DFT results

## Y3Pt7Ag2 in R-3m
DFT-r2SCAN results
E above hull: 103 meV per atom
atomisation energy per atom: 5.68 eV atom⁻¹
DOS at the Fermi level: 0.58 per eV per atom
bare electronic specific heat coefficient γ: 16.4 mJ/(mol K²)
crystal density: 13.67 g/cc
spin-orbit-corrected formation energy per atom: -0.841 eV atom⁻¹

## EuCdP2O7 in P-1
DFT-r2SCAN results
E above hull: 1 meV per atom
atomisation energy per atom: 5.27 eV atom⁻¹
DOS at the Fermi level: 0.19 per eV per atom
bare electronic specific heat coefficient γ: 5.0 mJ/(mol K²)
crystal density: 5.15 g/cc

## SrAg4Al6 in P-6m2
DFT-r2SCAN results
E above hull: 17 meV per atom
atomisation energy per atom: 3.33 eV atom⁻¹
DOS at the Fermi level: 0.27 per eV per atom
bare electronic specific heat coefficient γ: 6.9 mJ/(mol K²)
crystal density: 5.48 g/cc

## Ir2Se2BrCl in Pmm2
r2SCAN+rVV10 results
E above hull: 54 meV per atom
atomisation energy per atom: 4.32 eV atom⁻¹
DOS at the Fermi level: 0.02 per eV per atom
bare electronic specific heat coefficient γ: 0.30 mJ/(mol K²)
crystal density: 8.22 g/cc
spin-orbit-corrected formation energy per atom: -0.417 eV atom⁻¹

## Y2PdAl8 in P4/mmm
DFT-r2SCAN results
E above hull: 33 meV per atom
atomisation energy per atom: 4.25 eV atom⁻¹
DOS at the Fermi level: 0.26 per eV per atom
bare electronic specific heat coefficient γ: 6.8 mJ/(mol K²)
crystal density: 4.07 g/cc

## Y2MgHfN in P4/mmm
DFT-r2SCAN results
E above hull: 105 meV per atom
atomisation energy per atom: 4.97 eV atom⁻¹
DOS at the Fermi level: 0.78 per eV per atom
bare electronic specific heat coefficient γ: 9.25 mJ/(mol K²)
crystal density: 6.16 g/cc
spin-orbit-corrected formation energy per atom: -0.747 eV atom⁻¹

## MnCo5Zn2 in I4/mmm
DFT-r2SCAN results
E above hull: 67 meV per atom
atomisation energy per atom: 3.74 eV atom⁻¹
DOS at the Fermi level: 0.44 per eV per atom
bare electronic specific heat coefficient γ: 8.40 mJ/(mol K²)
crystal density: 8.55 g/cc

## Ti5Si4 in P4_12_12
DFT-r2SCAN results
E above hull: 0.0 meV per atom
atomisation energy per atom: 5.50 eV atom⁻¹
DOS at the Fermi level: 0.60 per eV per atom
bare electronic specific heat coefficient γ: 12.78 mJ/(mol K²)
crystal density: 4.30 g/cc
expt.: density = 4.25 g/cm³ (tetragonal)

## NbFeCo2 in P4/mmm
DFT-r2SCAN results
E above hull: 147 meV per atom
atomisation energy per atom: 5.16 eV atom⁻¹
DOS at the Fermi level: 0.51 per eV per atom
bare electronic specific heat coefficient γ: 4.84 mJ/(mol K²)
crystal density: 8.42 g/cc

## BaSrAg in I4mm
DFT-r2SCAN results
E above hull: 32 meV per atom
atomisation energy per atom: 2.40 eV atom⁻¹
DOS at the Fermi level: 0.81 per eV per atom
bare electronic specific heat coefficient γ: 5.76 mJ/(mol K²)
crystal density: 4.52 g/cc

## Pd2PtAg2 in R-3m
DFT-r2SCAN results
E above hull: 41 meV per atom
atomisation energy per atom: 3.96 eV atom⁻¹
DOS at the Fermi level: 0.74 per eV per atom
bare electronic specific heat coefficient γ: 8.65 mJ/(mol K²)
crystal density: 13.12 g/cc
spin-orbit-corrected formation energy per atom: -0.033 eV atom⁻¹

## Zr2IrGa3 in Cm
DFT-r2SCAN results
E above hull: 59 meV per atom
atomisation energy per atom: 5.23 eV atom⁻¹
DOS at the Fermi level: 0.54 per eV per atom
bare electronic specific heat coefficient γ: 7.62 mJ/(mol K²)
crystal density: 9.30 g/cc
spin-orbit-corrected formation energy per atom: -0.732 eV atom⁻¹